Calculated properties

Calculations on chalcopyrite CdSnP2 with r²SCAN yield an isotropic average of the static dielectric tensor of 13.3, an average polar phonon energy of 39 meV and a ⟨ħω_ph⟩ of 25 meV. In the lab, CdSnP2 (I-42d) shows a static permittivity of 11.8 (chalcopyrite).